Simulation summary

Calculations on Ni₄TeS₃ (space group No. 6) with rVV10 yield a conventional cell volume of 143.7 Å³, a number of atoms in the cell of 8 and a volume per atom of 17.97 Å³.
With r²SCAN+rVV10, we obtain for Bi₅Ir₂O₁₂ (space group No. 12) a volume of the conventional unit cell (Z = 2) of 544.5 Å³.
Calculations on Zn₅Sb₂Br₄ (space group No. 5) with r²SCAN+rVV10 yield a conventional cell volume (22 atoms) of 696.5 Å³.
With LDA, we obtain for LuNiZn₄ (space group No. 187) a unit cell volume of 86.45 Å³ and a number of atoms in the cell of 6.
Calculations on MnNbGe2 (space group P21) with PET-OMat-S (machine-learned potential) yield a unit cell volume of 127.2 Å³ and a number of formula units Z of 2.
Calculations on BeCu₂BrCl₃ (space group No. 8) with PET-OMat-S (machine-learned potential) yield a unit cell volume (Z = 2) of 303.2 Å³ and a volume per atom of 21.65 Å³.
With r²SCAN+U, we obtain for CeCu2O4 (space group I41/a) a cell volume (Z = 4) of 318.1 Å³.
With r²SCAN+U, we obtain for LiMnCl3 (space group R-3) a volume of the unit cell (hexagonal axes, Z = 6) of 621.6 Å³ and a volume per atom of 20.72 Å³.
With revPBE, we obtain for SrAg₂Si₂ (space group No. 139) a volume of the unit cell of 212.1 Å³ and a number of atoms in the cell of 10.
With PET-OMat-S (machine-learned potential), we obtain for HgZnTe2 (space group P63mc) a cell volume V of 265.2 Å³ and a number of atoms in the cell of 8.
With PBE, we obtain for Be₄AlBN₂ (space group No. 166) a unit-cell volume (hexagonal axes, Z = 3) of 181.7 Å³.
Calculations on KNaB₂O₄ (space group No. 148) with r²SCAN yield a cell volume (hexagonal axes, 144 atoms) of 1803 Å³.
Calculations on HfTi2C4 (space group Immm) with MACE-MPA-0 (machine-learned potential) yield a unit-cell volume (14 atoms) of 132.3 Å³.
Calculations on Pd₅PtGe₈ (space group No. 10) with MACE-MPA-0 (machine-learned potential) yield a conventional cell volume of 250.0 Å³ and a number of formula units Z of 1.
With PBE, we obtain for CdZnP₄ (space group No. 22) a volume of the unit cell of 500.8 Å³ and a number of atoms in the cell of 24.
Calculations on TiMoN (space group No. 74) with GAM yield a cell volume V of 145.8 Å³, a number of atoms in the cell of 12 and a volume per atom of 12.15 Å³.
Calculations on Pa₆UN₁₂ (space group No. 148) with r²SCAN yield a unit cell volume (hexagonal axes, Z = 3) of 828.2 Å³ and a volume per atom of 14.53 Å³.
With HSE06+D3, we obtain for (NH₄)₂ThW₆(S₂)₆S₂Cl₁₄ (space group No. 148) a unit-cell volume (hexagonal axes, 135 atoms) of 2695 Å³.
Calculations on Zn₈SeTe₇ (space group No. 25) with r²SCAN yield a cell volume V of 444.9 Å³ and a number of formula units Z of 1.
With r²SCAN+U, we obtain for MgScVO₄ (space group No. 12) a unit cell volume of 316.7 Å³, a number of formula units Z of 4 and a volume per atom of 11.31 Å³.
With SOGGA, we obtain for Ta₂Ti₂GeSi (space group No. 99) a volume of the conventional unit cell of 92.73 Å³ and a number of atoms in the cell of 6.
Calculations on RbCuC₂ (space group No. 131) with r²SCAN yield a unit cell volume (8 atoms) of 199.4 Å³.
With PBEsol, we obtain for Na₂Cd₂PSb (space group No. 160) a unit-cell volume (hexagonal axes) of 437.7 Å³ and a number of formula units Z of 3.
With PBE, we obtain for Lu₂Sc₃N₅ (space group No. 71) a unit cell volume (20 atoms) of 244.1 Å³.